At the r2SCAN+rVV10 level, orthorhombic Fe2O2Br in Immm shows a theoretical density of 4.97 g/cm3, an energy above the lowest-energy combination of other phases of 136 meV atom⁻¹, a cohesion energy of 4.65 eV atom⁻¹ and a N(E_F) of 1.48 per eV per atom.
At the r2SCAN+rVV10 level, LiCdAlF6 in R-3 shows a theoretical density of 4.14 g/cm3, an energy above the lowest-energy combination of other phases of 122 meV atom⁻¹ and a cohesion energy of 4.52 eV atom⁻¹.
According to r2SCAN, monoclinic TaLa2KO6 in P21/c has a theoretical density of 6.36 g/cm3 and a cohesion energy of 6.66 eV atom⁻¹.
At the r2SCAN level, orthorhombic OsLi3O4 in Fdd2 shows a theoretical density of 6.66 g/cm3, an energy above the lowest-energy combination of other phases of 52 meV atom⁻¹ and a cohesion energy of 4.77 eV atom⁻¹.
According to r2SCAN+rVV10, orthorhombic HgSrNa2Sb2 in Pmn21 has a theoretical density of 5.49 g/cm3, an energy above the lowest-energy combination of other phases of 29 meV atom⁻¹ and a cohesion energy of 2.44 eV atom⁻¹.
At the r2SCAN level, cubic HfEuN2 in Fd-3m shows a theoretical density of 10.92 g/cm3, an energy above the lowest-energy combination of other phases of 30 meV atom⁻¹, a cohesion energy of 6.26 eV atom⁻¹ and a N(E_F) of 0.52 per eV per atom.
At the r2SCAN level, V2CAs MAX phase shows a theoretical density of 6.66 g/cm3, an energy above the lowest-energy combination of other phases of 12 meV atom⁻¹, a cohesion energy of 5.58 eV atom⁻¹ and a N(E_F) of 0.59 per eV per atom. Measurements on it find a density of 6.63 g/cm³ (theoretical density from lattice parameters).
At the r2SCAN level, hexagonal Be5Pt in P63mc shows a theoretical density of 7.53 g/cm3, an energy above the lowest-energy combination of other phases of 13 meV atom⁻¹ and a cohesion energy of 4.58 eV atom⁻¹.
At the r2SCAN level, Ba7NiIn2 in Imm2 shows a theoretical density of 4.19 g/cm3, an energy above the lowest-energy combination of other phases of 128 meV atom⁻¹, a cohesion energy of 2.52 eV atom⁻¹ and a N(E_F) of 0.64 per eV per atom.
At the r2SCAN level, ThFe2 in Fd-3m shows a theoretical density of 10.94 g/cm3, an energy above the lowest-energy combination of other phases of 117 meV atom⁻¹, a cohesion energy of 4.97 eV atom⁻¹ and a N(E_F) of 1.21 per eV per atom.
According to r2SCAN+rVV10, TlI7 in P2/m has a theoretical density of 5.02 g/cm3 and a cohesion energy of 1.66 eV atom⁻¹.
According to r2SCAN, tetragonal Cu5Co2La4Si8 in P-42m has a theoretical density of 6.01 g/cm3, an energy above the lowest-energy combination of other phases of 69 meV atom⁻¹, a cohesion energy of 4.89 eV atom⁻¹ and a N(E_F) of 0.36 per eV per atom.
According to r2SCAN, CdMn4Fe3O12 in Im-3 has a theoretical density of 5.90 g/cm3, an energy above the lowest-energy combination of other phases of 122 meV atom⁻¹, a cohesion energy of 4.84 eV atom⁻¹ and a N(E_F) of 0.28 per eV per atom.
At the r2SCAN+rVV10 level, KCuSe in P63/mmc shows a theoretical density of 4.27 g/cm3 and a cohesion energy of 3.39 eV atom⁻¹.
At the r2SCAN+rVV10 level, cubic HgLu2Se4 in Fd-3m shows a theoretical density of 7.52 g/cm3, an energy above the lowest-energy combination of other phases of 14 meV atom⁻¹ and a cohesion energy of 4.52 eV atom⁻¹.
According to r2SCAN+rVV10, LiTlO in R-3m has a theoretical density of 8.27 g/cm3, an energy above the lowest-energy combination of other phases of 18 meV atom⁻¹ and a cohesion energy of 3.60 eV atom⁻¹.
According to r2SCAN+rVV10, tetragonal AlLiCl4 in I-4 has a theoretical density of 1.95 g/cm3 and a cohesion energy of 3.72 eV atom⁻¹.
At the r2SCAN+rVV10 level, Cs2SbBr5 in I4mm shows a theoretical density of 4.18 g/cm3, an energy above the lowest-energy combination of other phases of 27 meV atom⁻¹ and a cohesion energy of 2.88 eV atom⁻¹.
According to r2SCAN+rVV10, triclinic FeK2SbSe4 in P-1 has a theoretical density of 4.01 g/cm3, an energy above the lowest-energy combination of other phases of 23 meV atom⁻¹ and a cohesion energy of 3.38 eV atom⁻¹.
At the r2SCAN level, rhombohedral GaCu4Zr2 in R-3m shows a theoretical density of 7.85 g/cm3, a cohesion energy of 4.48 eV atom⁻¹ and a N(E_F) of 0.71 per eV per atom.
At the r2SCAN+U level, orthorhombic SmNiO3H in Pmc21 shows a theoretical density of 7.11 g/cm3 and an energy above the lowest-energy combination of other phases of 127 meV atom⁻¹.
At the r2SCAN level, L10 PdFe in P4/mmm shows a theoretical density of 9.84 g/cm3, an energy above the lowest-energy combination of other phases of 3 meV atom⁻¹, a cohesion energy of 4.50 eV atom⁻¹ and a N(E_F) of 0.61 per eV per atom.
At the r2SCAN+U level, orthorhombic Co2Ba2O5 in Ima2 shows a theoretical density of 5.83 g/cm3 and a N(E_F) of 0.19 per eV per atom.
According to r2SCAN, tetragonal InZn4Ag4Pd in P4mm has a theoretical density of 9.48 g/cm3, a cohesion energy of 2.51 eV atom⁻¹ and a N(E_F) of 0.241 per eV per atom.